Calculated properties

Li₂CaGeCl₆ (No. 15) | HSE06 | calculated band gap 5.18 eV
LiMn₃Br₈ (No. 166) | HSE06 | calculated gap of one spin 4.54 eV